r2SCAN+rVV10 run on orthorhombic Ag₂BaSnSe₄(010) with a cubic beryllium telluride (111)B overlayer finished: W_sep = 0.553 J/m², shortest distance across the interface = 2.12 Å, interfacial dipole energy = 0.454 eV
r2SCAN+rVV10 run on R-3m PtCoO2(01-12) on Fd-3m NdMg2(110) finished: W_sep = 3.05 J/m², shortest distance across the interface = 2.00 Å, work function difference (PtCoO₂ minus NdMg₂) = 1.80 eV
r2SCAN+rVV10 run on cubic cesium hexachloroplatinate (110) with an orthorhombic antimony selenide (100) overlayer finished: W_sep = 0.156 J/m², shortest distance across the interface = 3.16 Å, interfacial dipole energy = -0.118 eV
r2SCAN+rVV10 run on tetragonal Ca₄Bi₂O(001) with a tetragonal NbRu(101) overlayer (remark: this method failed a lab check: work of separation) finished: W_sep = 1.79 J/m²
r2SCAN+rVV10 run on cubic sodium chloride (100) with a cubic CoGa(110) overlayer (remark: this method failed a lab check: work of separation) finished: W_sep = 0.303 J/m²
r2SCAN+rVV10 run on R-3m PtCoO2(0001) on Fm-3m Cu(111) finished: W_sep = 4.94 J/m², shortest distance across the interface = 2.39 Å, work function difference (PtCoO₂ minus Cu) = 0.210 eV
r2SCAN+rVV10 run on hexagonal tungsten carbide (101̄0) with a cubic LuRh₂(110) overlayer finished: W_sep = 3.95 J/m², shortest distance across the interface = 1.91 Å, work function difference (LuRh₂ minus WC) = -1.26 eV
r2SCAN+rVV10 run on rhombohedral calcium stannate (0001) with a hexagonal molybdenum disulfide (0001) overlayer finished: W_sep = 0.454 J/m², shortest distance across the interface = 3.11 Å, interfacial dipole energy = 0.675 eV
r2SCAN+rVV10 run on hexagonal beryllium oxide (112̄0) with a cubic ScNi₂(111) overlayer (remark: this method failed a lab check: work of separation) finished: W_sep = 1.14 J/m²
r2SCAN+rVV10 run on cubic K₃OI(110) with a cubic cuprous oxide (110) overlayer finished: W_sep = 1.48 J/m², shortest distance across the interface = 1.77 Å, interfacial dipole energy = 3.16 eV
r2SCAN+rVV10 run on cubic zinc sulfide (110) with a tetragonal zirconium trialuminide (001) overlayer (remark: this method failed a lab check: work of separation) finished: W_sep = 1.28 J/m²
r2SCAN+rVV10 run on cubic Pd₁₃Te₃(100) with a cubic platinum(100) overlayer finished: W_sep = 3.45 J/m², shortest distance across the interface = 2.65 Å, work function difference (Pt minus Pd₁₃Te₃) = 1.07 eV